Formula, Space group, Case, Functional, Remark, Defect formation energy with EF halfway between the VBM and CBM [eV]
CsSm(CO3)2, C2/c, "H_i center, at the allowed chemical potentials that minimize its formation energy", r2SCAN with HSE06 band edges, -, 1.28
Cs2RbInP2, Ibam, "Rb_Cs center, at the allowed chemical potentials that minimize its formation energy", r2SCAN+rVV10 with HSE06 band edges, -, 0.05
SrLaAsSe, R3m, "La_Sr center, at the allowed chemical potentials that minimize its formation energy", r2SCAN+rVV10 with HSE06 band edges, -, -0.59
BeZnSn2As4, I-4, "Vac_Sn center, 2b site (0, 0, 0.5), under growth conditions most favorable to the defect", r2SCAN with HSE06 band edges, further charges may be stable, 1.81
SrSiO3, Pm-3m, "Co on Sr's site, in the growth that favours it most", r2SCAN with HSE06 band edges, further charges may be stable, 1.91
CuHg2BS4, I-4, "Li_Hg center, Wyckoff position 2c at (0, 0.5, 0.25), growth conditions giving the defect its lowest formation energy", r2SCAN with HSE06 band edges, -, 0.03
HgPbP14, Pnma, "Ge_P center, Wyckoff position 4c at (0.09, 0.25, 0.39), growth conditions giving the defect its lowest formation energy", r2SCAN with HSE06 band edges, further charges may be stable, 0.60
NdEr3S6, P21/m, "interstitial Er, in the growth that favours it most", r2SCAN with HSE06 band edges, further charges may be stable, -0.06
CdI2-type HfS2, -, "vanadium dopant on a hafnium site, at the allowed chemical potentials that minimize its formation energy", r2SCAN+rVV10 with HSE06 band edges, -, 0.65
Cd4BeS5, I-4, "Cd vacancy, in the growth that favours it most", r2SCAN with HSE06 band edges, further charges may be stable, 1.96
wolframite-type InVO4, P2/c, "In_V center, at the allowed chemical potentials that minimize its formation energy", r2SCAN with HSE06 band edges, further charges may be stable, 3.09